Within DFT-PBEsol, Rh3SnH (Pm-3m) is found to have a ξ_clean of 2586 nm, a product λ⟨ω²⟩ of EPC constant and mean square phonon frequency of 325 meV², a clean-limit London penetration depth of 56 nm and a logarithmically averaged phonon energy ħω_log of 18.7 meV.